Computed values

r²SCAN gives VRh₆Pt (space group P4/mmm) a mean V Bader volume of 9.1 Å^3, a mean Rh Bader volume of 14.2 Å^3 and a mean Pt Bader volume of 15.8 Å^3.

r²SCAN predicts that V₁₂CrGe₃ (space group Pmmm) has a mean V Bader volume of 11.8 Å^3, a mean Cr Bader volume of 15.0 Å^3 and a mean Ge Bader volume of 18.2 Å^3.

r2SCAN+rVV10 gives C₁₈H₁₈AuN₆NaO₂S₆ (space group P-1) a mean Na Bader volume of 8.9 Å^3, a mean Au Bader volume of 22.5 Å^3, a mean C Bader volume of 9.2 Å^3, a mean O Bader volume of 17.9 Å^3, a mean N Bader volume of 15.1 Å^3 and a mean H Bader volume of 6.6 Å^3.

r2SCAN+U predicts that FeV(PO₄)₂ (space group P1) has a mean Fe Bader volume of 9.8 Å^3, a mean V Bader volume of 7.1 Å^3, a mean P Bader volume of 2.8 Å^3 and a mean O Bader volume of 15.0 Å^3.